gallium aluminum sulfide GaAlS₃ (space group Cmc2₁)
functional: r2SCAN+rVV10
volume of the unit cell (Z = 4): 391.2 Å³